Calculated properties

rhombohedral Ca4RhAg2 (R-3m, no. 166) was studied in r2SCAN, where its ⟨V_Bader⟩(Ca) equals 16.3 Å3, its ⟨V_Bader⟩(Rh) equals 33.5 Å3 and its ⟨V_Bader⟩(Ag) equals 43.4 Å3.
tetragonal V5Pd4Pt (P4/mmm, no. 123) was studied in r2SCAN, where its ⟨V_Bader⟩(V) equals 10.6 Å3, its ⟨V_Bader⟩(Pd) equals 17.6 Å3 and its ⟨V_Bader⟩(Pt) equals 18.7 Å3.
Within rVV10, Sr3Bi2S4Te2 (R-3m) is found to have a mean atomic volume of 30 A^3/atom.
monoclinic Ga4AlAs3N2 (C2, no. 5) was studied in r²SCAN+D4, where its m_h* (harmonic average over directions) equals 0.881 m₀.
tetragonal V7Mo3Cr2 (I4/mmm, no. 139) was studied in r2SCAN, where its saturation magnetic polarisation J_s equals 0.005 T and its spin polarization ratio at the Fermi level equals 5 %.
trigonal Ba3Rh2H12 (P-3m1, no. 164) was studied in r2SCAN, where its conduction-band density-of-states effective mass equals 3.0 m₀, its conduction-band effective DOS at room temperature equals 1.3e+20 per cm³, its E_CB2 − E_CB1 equals 0.75 eV, its valence-band hole effective mass equals 8.8 m₀, its valence band DOS mass equals 12 m₀ and its effective valence band density of states (300 K) equals 1.1e+21 per cm³.
Within LDA, orthorhombic FeB4 (Pnnm, no. 58) (remark: doubtful: it includes the strain energy of another functional's geometry) is found to have a ΔH_f of -0.2 eV atom⁻¹.
rhombohedral CuUF6 (R-3, no. 148) was studied in r²SCAN+rVV10, where its magnetic moment equals 0.1 Bohr magnetons per atom.
monoclinic Sr2Bi2O2S3 (C2/m, no. 12) was studied in MACE-MPA-0 (machine-learned potential), where its VRH shear modulus G equals 15.24 GPa, its polycrystalline Young's modulus (Hill) equals 40.04 GPa, its maximum phonon frequency at Γ (simulation cell) equals 576.8 1/cm, its Poisson's ratio ν_H in the Hill approximation equals 0.314, its v_L (polycrystal) equals 3.159 km/s and its S-wave velocity of the polycrystalline material equals 1.645 km/s.
Within r2SCAN, tetragonal MgNi2O4 (I4_1/a, no. 88) is found to have an E_hull of 22 meV atom⁻¹, an E_coh of 4.82 eV atom⁻¹ and a mass per unit volume of 4.95 g/cc.
Within PBEsol, monoclinic Ni2AgCu2Al5 (C2/m, no. 12) (biaxial ε_∥ = +1.2%, (010) plane) is found to have a density of electronic states g(E) within roughly 0.2 eV on either side of the Fermi level of 0.291 states/eV per atom and an average in-plane stress (tensile positive) of 2.759 GPa.
Mg2IrP (Amm2) was studied in r2SCAN, where its closest Ir–P contact distance equals 2.25 Å and its closest Mg–P contact distance equals 2.67 Å.
trigonal Sc2Pt3Sn (P-3m1, no. 164) was studied in r2SCAN, where its EFG tensor eigenvalue V_zz for Sn equals -0.63 ×10²¹ V/m² and its Sn quadrupolar asymmetry parameter η_Q equals 0.00.
tetragonal LaMnPdSi2 (I-4m2, no. 119) was studied in r2SCAN, where its interband contribution to ε_2 at 3 eV equals 12 and its interband contribution to ε_2 at 5 eV equals 8.6.
Within r2SCAN, orthorhombic ScPt2Si (Cmcm, no. 63) is found to have a root-mean-square displacement of scandium atoms along a at 298 K of 0.075 Å, a root-mean-square displacement of scandium atoms along b at 298 K of 0.072 Å, a u_rms,∥c(Sc, 298 K) of 0.083 Å, a root-mean-square displacement of platinum atoms along a at 298 K of 0.082 Å, a root-mean-square displacement of platinum atoms along b at 298 K of 0.070 Å and a u_rms,∥c(Pt, 298 K) of 0.065 Å.
Within PBEsol, hexagonal Zr5Sn3 (P6_3/mcm, no. 193) is found to have a K_0 of 114 GPa.